DFT results

Fd-3m YIr2(111) on P63/mmc PdTe(0001) was studied in r²SCAN+rVV10, where its interface separation energy equals 2.85 J/m^2 and its shortest film–substrate distance equals 2.53 Å.
Within r²SCAN+rVV10, Nb(110) on ScN(001) (rock salt structure) (remark: this method failed its lab check) is found to have a work of interfacial separation per unit area of 1.96 J/m^2, a work of adhesion (limited to the metal's work of cohesion) of 1.96 J/m^2 and an equilibrium wetting angle θeq of 102 °.
F-43m AlP(110) covered by P21/m In6S7(101) was studied in r²SCAN+rVV10, where its interface separation energy equals 0.83 J/m^2, its shortest film–substrate distance equals 2.29 Å and its interfacial dipole shift equals -0.21 eV.
Within r²SCAN+rVV10, P4/mmm PdHg(101) on Fm-3m ScSb(100) is found to have an interface separation energy of 1.52 J/m^2, a shortest film–substrate distance of 2.77 Å and a contact potential difference V_CPD of 0.47 eV.